Q: What does r2SCAN give for monoclinic In2SSe2 [C2/m]?
A: The wavenumber of the lowest-lying optical phonon at the Brillouin zone centre (negative if imaginary) is 34.97 cm⁻¹, the lattice thermal conductivity at 300 K, averaged over x, y and z is 0.646 W m-1 K-1 and the Tr(κL)/3 at 300 K with zero isotopic mass variance is 0.647 W m-1 K-1.

Task: estimate the MACE-MPA-0 (machine-learned potential) result for hexagonal ordered Sc0.75Ga0.25N [P-6m2].
Answer: wavenumber of the lowest-lying optical phonon at the Brillouin zone centre (negative if imaginary) 142.2 cm⁻¹

Task: estimate the PBEsol result for monoclinic RbK2TlBr4 [P2/m] ((001) in-plane biaxial strain of +1.2%).
Answer: wavenumber of the lowest-lying optical phonon at the Brillouin zone centre (negative if imaginary) 29.89 cm⁻¹, average electronic part of the relative permittivity 3.073 and directionally averaged long-wavelength refractive index 1.753

Task: estimate the LDA result for trigonal TiSi2O6 [P-31m].
Answer: wavenumber of the lowest-lying optical phonon at the Brillouin zone centre (negative if imaginary) 302.7 cm⁻¹, average electronic part of the relative permittivity 5.321, directionally averaged long-wavelength refractive index 2.307 and birefringence (ne − no) 0.209